Computed values

RbBi(SCN)4 [P21212, #18] by r²SCAN -> largest shear thickness coupling k2 1.1 %, largest clamped film e31f 0.10 C/m², largest harvesting figure 0.09 GPa
CdBeO2 [Pna21, #33] by r²SCAN -> largest shear thickness coupling k2 10.1 %, largest clamped film e31f 1.32 C/m², largest harvesting figure 17.1 GPa
LaMoN3 [R3c, #161] by r²SCAN -> largest shear thickness coupling k2 54.0 %, largest clamped film e31f 8.86 C/m², largest harvesting figure 64.0 GPa
Cu2AlBS4 [I-4, #82] by r²SCAN -> largest shear thickness coupling k2 0.5 %, largest clamped film e31f 0.22 C/m², largest harvesting figure 0.6 GPa
YTiSi2O7 [C2, #5] by r2SCAN+U and HSE06 -> largest shear thickness coupling k2 10.3 %, largest clamped film e31f 0.84 C/m², largest harvesting figure 7.2 GPa
KYGeS4 [P21] by r2SCAN+rVV10 and r2SCAN -> largest shear thickness coupling k2 1.0 %, largest clamped film e31f 0.17 C/m², largest harvesting figure 0.36 GPa
CaLaAlO4 [I4mm, #107] by r²SCAN -> largest shear thickness coupling k2 10.0 %, largest clamped film e31f 1.79 C/m², largest harvesting figure 16.9 GPa
MgCdGe2P4 [I-4, #82] by r²SCAN -> largest shear thickness coupling k2 0.3 %, largest clamped film e31f 0.12 C/m², largest harvesting figure 0.1 GPa
Ca2LaNbO6 [R3] by r²SCAN -> largest shear thickness coupling k2 9.5 %, largest clamped film e31f 0.87 C/m², largest harvesting figure 3.8 GPa
Mg2HgZnSe4 [I-42m, #121] by r2SCAN+rVV10 and r2SCAN -> largest shear thickness coupling k2 2.2 %, largest clamped film e31f 0.25 C/m², largest harvesting figure 0.7 GPa
lithium tartrate (C4H4Li2O6) [Cc, #9] by r2SCAN+rVV10 and r2SCAN -> largest shear thickness coupling k2 3.5 %, largest clamped film e31f 0.30 C/m², largest harvesting figure 2.4 GPa
LaMgFeSnO6 [Pc, #7] by r2SCAN+U and HSE06 -> largest shear thickness coupling k2 1.9 %, largest clamped film e31f 0.75 C/m², largest harvesting figure 3.0 GPa